compound	symmetry	case	method	phonon-limited TCR at 300 K (r2SCAN, including any SOC correction) [% per K]
Ta<sub>2</sub>CSe<sub>2</sub>	P-3m1, no. 164	spin-orbit: if heavy	Ziman's formula (on r2SCAN's electron-phonon coupling, with PBEsol's spin-orbit correction)	0.374